formula, symmetry, theory, valence-band separation Ev1 − Ev2 within the VBM spin channel [eV]
monoclinic sodium uranium tin sulfide Na2USnS4, P2/m, r²SCAN, 0.22